## KCuAsO4 (space group I-4)
r²SCAN+U results
Curie temperature: 7.3 K
mean field temperature: 9.5 K
Curie Weiss temperature: 9.5 K
magnon bandwidth: 9.9 meV
spin wave stiffness: 23 meV Å²
exchange stiffness: 0.08 pJ/m